Crystal  Space group  Theory  Remark  CBM effective mass [mₑ]
La$_{2}$BaO$_{4}$  C2/c  DFT-r2SCAN  -  0.59
tetragonal BeCdSn2P4  I-4, no. 82  r2SCAN+D3(BJ)  doubtful  0.26